Computed values

Formula & Symmetry & Case & Theory & Remark & Result \\
\hline
stibiocolumbite (NbSbO$_{4}$) & - & antimony vacancy (VSb), in the growth regime where the defect forms most readily & r2SCAN with HSE06 band edges & further charges may be stable & formation energy with the Fermi level at midgap 1.36 eV \\
ErSi/BP(001) & - & - & r2SCAN with HSE06 band edges & this method failed a lab check: a barrier's change between two contacts on one III–V crystal; this method failed a lab check: a barrier's change between two nitrides or other such compounds on Si or Ge; 4f levels left out & barrier height Φ$_{Bn}$ 0.87 eV; barrier height Φ$_{Bp}$ 1.08 eV \\
Sn$_{4}$In$_{2}$Sr$_{3}$ & C2/m & - & hybrid DFT (HSE06) & - & calculated electronic band gap E$_{g}$ with SOC included 0.00 eV \\
TaO$_{5}$As & P4/n & valence-band holes & r2SCAN with spin–orbit coupling & - & absolute Seebeck coefficient S(T = 300 K) at doping level N = 1e+18 cm⁻³ 784 uV/K; absolute Seebeck coefficient S(T = 300 K) at doping level N = 1e+19 cm⁻³ 586 uV/K; absolute Seebeck coefficient S(T = 300 K) at doping level N = 1e+20 cm⁻³ 388 uV/K; absolute Seebeck coefficient S(T = 300 K) at doping level N = 1e+21 cm⁻³ 192 uV/K \\
largely disordered VZr on amorphous ZrO2 with 4.5 O/nm² between them & - & - & DFT (r2SCAN) & a learned potential made the glass; this method failed its lab check & EWF 3.674 eV \\
RhLi$_{3}$H$_{6}$ & Pnma & (001) surface plane, H-terminated, with Li, 2 H and Rh beneath & DFT (r2SCAN) & - & position of filled surface states above the valence band edge 0.14 eV; isotropic part of the surface stress tensor (positive for tension) 0.4 N/m \\
SnMg$_{2}$GeP$_{4}$ & I$\bar{4}$ & (110) surface plane, MgGeP$_{2}$-terminated, with P beneath, from the bulk band edges & hybrid DFT (HSE06) & - & surface electron affinity 3.64 eV \\
Bi$_{4}$YLa$_{3}$ & Cmmm & - & r2SCAN+rVV10 & - & solar absorptance of an opaque sample 59 %; daylight transmittance of a 10 nm film 34 %; width of the hyperbolic region 0.00 eV; average imaginary part of the interband relative permittivity (800–2500 nm) 11 \\
KBr(100)/InSb(100) stack & - & - & r2SCAN+rVV10 with HSE06 band edges & - & valence band offset (KBr relative to InSb) -3.28 eV; conduction band offset (KBr relative to InSb) 2.02 eV \\
Ga$_{3}$LaCa & Cmcm & - & DFT (r2SCAN) & - & abs. cross section per particle volume (small sphere in water, 400–700 nm) 17 μm²/μm³; abs. cross section per particle volume (small sphere in water, 700–1350 nm) 6.4 μm²/μm³ \\
TiZrB$_{4}$ & P6/mmm & - & DFT (r2SCAN) & - & modulus of rigidity (G) 251 GPa; modulus of elasticity in tension 564 GPa \\
Mn$_{2}$Ba$_{3}$O$_{6}$ & I4/mmm & - & r2SCAN+U & without LO-TO splitting & maximum zone-center phonon frequency (no LO-TO splitting) 518 cm^-1 \\